Simulation summary

hexagonal Ti6PdSb2 (space group P-62m) was studied in r2SCAN, where its magnetic moment equals 0.00 μB/formula unit. Within HSEsol, orthorhombic BeP2 (space group Pna21) is found to have a magnetic moment of 0.00 μB/formula unit. rhombohedral In3CrO6 (space group R-3) was studied in r²SCAN+U (remark: the magnetic order is undecided), where its magnetic moment equals 0.00 μB/formula unit. tetragonal Mn2Au (space group I4/mmm) was studied in PBE, where its magnetic moment equals 0.00 μB/formula unit.